r2SCAN+rVV10 shifted to the HSE06 gap predicts that CsCmS4 (#125) has a refractive index at long wavelengths of 2.37, an electronic permittivity of 5.62, a refractive index at 589 nm of 2.52, a birefringence at long wavelengths of 0.294, a birefringence at 589 nm of 0.363 and an onset of direct absorption at 1 per μm of 2.82 eV.